First-principles data

PtSn2
functional: r2SCAN meta-GGA
(V_compound − V_elements)/V_elements: -3.36 %
formation energy relative to the pure elements: -151.2 kJ/mol
decomposition energy (compound minus competing phases): -6.9 kJ/mol
E: 82.4 GPa
volume modulus of elasticity: 106 GPa
shear modulus G: 30 GPa